Calculations on Ti6GaC3 (P21/m) with r²SCAN yield an electrons per atom (filled shells, C 2p) of 3.4 and a band centre from the Fermi level (filled shells, C 2p) of -3.42 eV.
With r²SCAN, we obtain for YMgPt₂Ga₂ (P3̄m1) an electrons per atom (filled shells, Ga 4p) of 2.5 and a band centre from the Fermi level (filled shells, Ga 4p) of -3.32 eV.
With r2SCAN+rVV10, we obtain for ZnIn2Te2Se2 (P1) an electrons per atom (filled shells, Zn 3d) of 10, a band centre from the valence band top (filled shells, Zn 3d) of -6.76 eV, an electrons per atom (filled shells, In 5s) of 1.1, a band centre from the valence band top (filled shells, In 5s) of -6.01 eV, an electrons per atom (filled shells, In 5p) of 1.7 and an electrons per atom (filled shells, Te 5s) of 1.8.
With r²SCAN, we obtain for MgTa₃Ru₄ (Pmmm) an electrons per atom (filled shells, Ta 5d) of 3.8, a band centre from the Fermi level (filled shells, Ta 5d) of -3.82 eV, an electrons per atom (filled shells, Ru 4d) of 7.4 and a band centre from the Fermi level (filled shells, Ru 4d) of -3.47 eV.
With r2SCAN+rVV10, we obtain for BaSr5Bi4 (C2/m) an electrons per atom (filled shells, Ba 5p) of 6.0, a band centre from the Fermi level (filled shells, Ba 5p) of -14.51 eV, an electrons per atom (filled shells, Bi 6s) of 1.8, a band centre from the Fermi level (filled shells, Bi 6s) of -10.59 eV, an electrons per atom (filled shells, Bi 6p) of 4.9 and a band centre from the Fermi level (filled shells, Bi 6p) of -2.07 eV.
Calculations on Ba₄HfNb₉O₁₈ (P4/mmm) with r²SCAN yield an electrons per atom (filled shells, Ba 5p) of 5.9, a band centre from the Fermi level (filled shells, Ba 5p) of -13.57 eV, an electrons per atom (filled shells, Hf 5d) of 1.7, a band centre from the Fermi level (filled shells, Hf 5d) of -5.37 eV, an electrons per atom (filled shells, Nb 4d) of 3.3 and a band centre from the Fermi level (filled shells, Nb 4d) of -3.76 eV.
With r²SCAN, we obtain for La₁₂YAl₃ (P4/mmm) an electrons per atom (filled shells, La 5d) of 2.3, a band centre from the Fermi level (filled shells, La 5d) of -1.02 eV, an electrons per atom (filled shells, La 4f) of 0.1, a band centre from the Fermi level (filled shells, La 4f) of -0.70 eV, an electrons per atom (filled shells, Y 4d) of 1.8 and a band centre from the Fermi level (filled shells, Y 4d) of -0.80 eV.
With r²SCAN, we obtain for YAgOS (Pcca) an electrons per atom (filled shells, Ag 4d) of 9.8, a band centre from the valence band top (filled shells, Ag 4d) of -3.68 eV, an electrons per atom (filled shells, Y 4d) of 1.3, a band centre from the valence band top (filled shells, Y 4d) of -3.11 eV, an electrons per atom (filled shells, O 2p) of 4.9 and a band centre from the valence band top (filled shells, O 2p) of -2.75 eV.